Simulation summary

r²SCAN+rVV10 predicts that a hexagonal MoS$_{2}$(0001)/orthorhombic CaCl$_{2}$(100) junction has a work of separation of 0.13 J/m², a shortest distance across of 3.30 Å and an interface dipole of -0.49 eV.

PET-MAD-S 1.6 (machine-learned potential) predicts that PtAgCuAl (Pmmm) has a shear modulus (Hill average) of 54.58 GPa, a Young's modulus (Hill average) of 145.4 GPa, a Poisson's ratio (Hill average) of 0.332, a longitudinal speed of sound in a polycrystal of 4.376 km/s, a transverse speed of sound in a polycrystal of 2.196 km/s and an elastic Debye temperature of 301.2 K.

r²SCAN predicts that Mg$_{2}$Ru$_{3}$Ga$_{5}$ (C2/c) has a volume of 15 Å³ per atom.

PBEsol, with HSE06's band energies gives BaZnO2 (P3121) a weighted electron mobility, the mobility times the density-of-states mass to the power 3/2 of 16 cm²/(V s) and an electron mobility along c, where the crystal is tetragonal, trigonal or hexagonal of 73 cm²/(V s).

r²SCAN predicts that Ca2Cu5Zn4 (Fmmm) has an elastic constant (C44) of 29.9 GPa, an elastic constant (C55) of 49.7 GPa and an elastic constant (C66) of 28.0 GPa.

r²SCAN+rVV10 predicts that BaLaBi2S6 (P21/c) has a density of 5.76 g/cm³, an energy above competing phases of -8 meV/atom and a cohesive energy of 4.42 eV/atom.

r²SCAN+rVV10 predicts that Y$_{4}$MgS$_{2}$ (Cmcm) has a states at the Fermi level per eV per atom of its element (Y 4d) of 0.92 and a states at the Fermi level per eV per atom of its element (S 3p) of 0.065.

r²SCAN predicts that CaMnTi$_{2}$N$_{4}$ (Cmcm) has a volume of 11 Å³ per atom.

r²SCAN+U gives NiMnF$_{6}$ (R$\bar{3}$) a vibrational free energy (50 K) of 61 meV/atom, a vibrational free energy (100 K) of 59 meV/atom, a vibrational free energy (200 K) of 50 meV/atom, a vibrational free energy (298 K) of 33 meV/atom, a vibrational free energy (600 K) of -57 meV/atom and a vibrational free energy (1000 K) of -233 meV/atom.

HSE predicts that LiAg4F5 (I4) has a theoretical least direct gap of 1.65 eV.

r²SCAN+rVV10 predicts that Th(SO$_{4}$)(TeO$_{3}$) (P2$_{1}$/c) has an exfoliation energy of 51.5 meV/Å², an exfoliation energy of 100 meV/atom and an exfoliation energy without relaxing the layer of 74.1 meV/Å².

r²SCAN+rVV10 predicts that Tl3TaSeS3 (R3m) has a mean electron mass of 1.00 electron masses.